compound	symmetry	theory	result
rhombohedral Na2Hg2CaBi2	No. 166	HSE06	volume of the conventional unit cell (hexagonal axes, 21 atoms) 636.3 Å³
rhombohedral InGaPAs	No. 160	PET-OMat-S (machine-learned potential)	volume of the unit cell (hexagonal axes) 302.4 Å³; number of atoms in the cell 12; volume per atom 25.20 Å³
orthorhombic Mg2PtO4	No. 74	LDA	volume of the unit cell (28 atoms) 301.4 Å³; volume per atom 10.76 Å³
monoclinic KSiH3	No. 11	PET-OMAD-S (machine-learned potential)	unit cell volume (10 atoms) 150.3 Å³; volume per atom 15.03 Å³
trigonal InGa2NAs2	No. 156	GGA-PBE	unit cell volume 128.3 Å³; number of atoms in the cell 6; volume per atom 21.38 Å³
monoclinic CdHgZn2S4	No. 5	GGA-PBEsol	cell volume (16 atoms) 351.2 Å³
C49 TiSi2	-	GGA-PBE	unit-cell volume (Z = 4) 172.7 Å³
monoclinic ordered Hf0.4Zr0.6	No. 15	r²SCAN	volume of the unit cell 460.8 Å³; number of atoms in the cell 20; volume per atom 23.04 Å³